Simulation summary

As3CaNi4 in P4/mmm, no. 123 was studied in r²SCAN, where its average volume per atom equals 15.1 Å³ per atom.
Within MS0, Cd2Ni3W in P4/mmm, no. 123 is found to have an average volume per atom of 13.9 Å³ per atom.
Within LDA, C3HfZr2 in P-3m1, no. 164 is found to have an average volume per atom of 12.3 Å³ per atom.
Within r²SCAN, Gd2Hf2O5S2 in I4/mmm, no. 139 is found to have an average volume per atom of 16.7 Å³ per atom.